Simulation summary

## hexagonal Co2Ir (P6/mmm)
r2SCAN meta-GGA results
energy above hull (E_hull): 44 meV atom⁻¹
atomisation energy per atom: 5.48 eV/atom
electronic density of states at the Fermi level N(E_F): 0.61 per eV per atom
bare Sommerfeld coefficient: 4.29 mJ/(mol K²)
theoretical density: 14.03 g/cm³
formation energy with SOC: 0.044 eV/atom